Calculations on a native Au interstitial in Au2(SeO3)2(SeO4) (#36) with r²SCAN+rVV10 with HSE06 band edges (remark: further charges may be stable) yield a zero phonon line (electron capture at charge +2) of 2.06 eV, a relaxation energy (electron capture at charge +2) of 0.40 eV, a mean phonon energy (electron capture at charge +2) of 49 meV, a classical barrier to nonradiative capture (electron capture at charge +2) of 1.74 eV, an emission peak if radiative (electron capture at charge +2) of 1.66 eV and an emission width at 300 K (electron capture at charge +2) of 0.38 eV.

With r²SCAN, we obtain for rock-salt CsF (#225) an electron Frohlich coupling of 4.45, an electron polaron binding of 140 meV, an electron polaron mass of 1.3 m_e, a hole Frohlich coupling of 11.6 and a mean longitudinal polar phonon of 29 meV.

Calculations on S at the P position in CaCuP (#194) with r²SCAN with HSE06 band edges yield a transition level above valence band (+1/0) of 0.38 eV and a transition level below conduction band (+1/0) of 0.03 eV.

Calculations on holes in CaGeO3 (#15) with r²SCAN + SOC yield a Seebeck coefficient at 900 K (doping 1e+18 per cm³) of 795 μV/K, a Seebeck coefficient at 900 K (doping 1e+19 per cm³) of 596 μV/K, a Seebeck coefficient at 900 K (doping 1e+20 per cm³) of 398 μV/K and a Seebeck coefficient at 900 K (doping 1e+21 per cm³) of 201 μV/K.

With r²SCAN, we obtain for Co2Pd6Ni (Fmmm) (+0.75% biaxial strain in the (001) plane) a volume of 13.9 Å³ per atom.

With r²SCAN, we obtain for V4GaPN2 (P-6m2) a plasma frequency of 2.89 eV, a rms Fermi velocity of 2.39 ×10⁵ m/s, a resistivity times mean free path of 15.6 ×10⁻¹⁶ Ω m², a lowest plasma frequency of 1.56 eV, a highest plasma frequency of 3.36 eV and a resistivity times mean free path along best axis of 11.6 ×10⁻¹⁶ Ω m².

With HSE, we obtain for Rb5Nb2S4Cl9 (#71) a computed band gap of 2.62 eV.

Calculations on CuAgSb (#216) with r²SCAN yield a volume of 19.5 Å³ per atom.

With r²SCAN+rVV10 with HSE06 band edges, we obtain for P at the Se position in α-As2Se3 (Wyck. 4e, frac. coords [0.13, 0.62, 0.6]) (remark: further charges may be stable) a zero phonon line (electron capture at charge 0) of 1.21 eV, a relaxation energy (electron capture at charge 0) of 0.57 eV, a mean phonon energy (electron capture at charge 0) of 10 meV, a lower bound on the Huang Rhys factor (electron capture at charge 0) of 55.1, a classical barrier to nonradiative capture (electron capture at charge 0) of 0.18 eV and an emission peak if radiative (electron capture at charge 0) of 0.64 eV.

With r²SCAN+D4, we obtain for awaruite (FeNi3) a magnetic moment of 1.32 μB per atom. Experiment gives it a saturation moment per atom of 1.2 μB (Cu3Au type, 0 K, ordered state).

With r²SCAN, we obtain for Sr2AuAl3 (#69) a volume of 26.7 Å³ per atom.

Calculations on N at the O position in Au2O3 (#43) (site multiplicity 16, Wyckoff letter b, coordinates 0.02, 0.33, 0.13) with r²SCAN with HSE06 band edges yield a unpaired electrons (charge 0) of 1 and a unpaired electrons (charge -1) of 0.00.